K3Ba2PaS6 in C2/m, no. 12 by r2SCAN+rVV10 => volume of the unit cell 721.7 Å³, number of atoms in the cell 24, volume per atom 30.07 Å³
monoclinic Ag2CO3 by r2SCAN meta-GGA => unit cell volume 150.1 Å³, number of atoms in the cell 12
Cs2Ag2CrO4 in C2/m, no. 12 by PBE+U => unit cell volume (Z = 4) 712.8 Å³
HgZnAsI in Pna21 by r2SCAN+rVV10 => cell volume 485.4 Å³, number of atoms in the cell 16
Na2TiMoO6 in R3, no. 146 by DFT-LDA => unit cell volume (hexagonal axes) 325.5 Å³, number of formula units Z 3, volume per atom 10.85 Å³
Ga2GeTe in I-42d, no. 122 by optPBE-vdW => unit cell volume (16 atoms) 449.1 Å³
Mg4IrPdIn2 in P-6m2, no. 187 by DFT (PBEsol) => volume of the conventional unit cell 154.5 Å³, number of formula units Z 1
CsFeO2 in P213 by HSE06 hybrid DFT => volume of the unit cell (32 atoms) 605.4 Å³
3R-YCuO2 by r2SCAN meta-GGA => cell volume (hexagonal axes) 183.7 Å³, number of formula units Z 3
PtAgNiAl in Pmmm, no. 47 by AM05 => unit cell volume 54.84 Å³, number of atoms in the cell 4
Pb2LaNbO6 in C2/m, no. 12 by SevenNet-l3i5+D3(BJ) (machine-learned potential) => unit cell volume 311.0 Å³, number of atoms in the cell 20
Ga2InP2As in Imm2, no. 44 by PET-OMat-S (machine-learned potential) => cell volume 282.4 Å³, number of formula units Z 2
HfRuVSi2 in I-4m2 by HSE06 hybrid DFT (remark: doubtful) => unit cell volume 153.0 Å³, number of formula units Z 2, volume per atom 15.30 Å³
KGaH4 in I41/amd, no. 141 by HSE06 hybrid DFT => unit cell volume 366.5 Å³, number of atoms in the cell 24
IrOs2O6 in P21/c, no. 14 by r2SCAN meta-GGA => unit-cell volume 191.7 Å³, number of formula units Z 2
Ca3Zn2CdS3Se3 in P31m by r2SCAN meta-GGA => conventional cell volume (12 atoms) 334.5 Å³
rh-In2O3 by HSE06 hybrid DFT => cell volume V (hexagonal axes, 30 atoms) 380.4 Å³
SiC in Pmma, no. 51 by LAK => unit cell volume 42.57 Å³, number of atoms in the cell 4, volume per atom 10.64 Å³
beta-SrBr2 in Fm-3m, no. 225 by r2SCAN+rVV10 => cell volume (12 atoms) 397.4 Å³
ZnHfO3 in R3c, no. 161 by DFT (PBEsol) => unit cell volume (hexagonal axes) 344.1 Å³, number of atoms in the cell 30
Mo2SSe2Te in P21/m, no. 11 by PBE+D3(BJ) => cell volume 247.4 Å³, number of formula units Z 2, volume per atom 20.62 Å³
Hg7STe6 in I-4m2, no. 119 by r2SCAN meta-GGA => unit cell volume (Z = 2) 955.3 Å³
Hf3ScGe4Sb4 in Fmm2, no. 42 by DFT (PBEsol) => cell volume (Z = 4) 974.8 Å³
LuScAl2O6 in Pmn21 by r2SCAN meta-GGA => unit cell volume (Z = 2) 192.2 Å³
ilmenite-type ZnSnO3 in R-3, no. 148 by SevenNet-l3i5 (machine-learned potential) => cell volume V (hexagonal axes, 30 atoms) 357.9 Å³
KNaMg2Bi2 in P4mm, no. 99 by DFT-LDA => unit cell volume 178.2 Å³, number of atoms in the cell 6
ZrSb2Se5 in C2/m, no. 12 by HSE06+D3 => unit cell volume (16 atoms) 418.7 Å³
C3HClS3 in P21/c, no. 14 by r2SCAN+D3(BJ) => cell volume V 569.8 Å³, number of formula units Z 4
CaBi2UO8 in Cmmm, no. 65 by r2SCAN meta-GGA => unit-cell volume 364.3 Å³, number of formula units Z 2
NaSr2DyF8 in I-4m2, no. 119 by r2SCAN meta-GGA => volume of the unit cell (24 atoms) 352.6 Å³
Y2CuGa3 in Cm, no. 8 by DFT (PBEsol) => unit cell volume (Z = 2) 227.0 Å³
InPaO4 in P2/c, no. 13 by r2SCANh => unit cell volume 152.8 Å³, number of formula units Z 2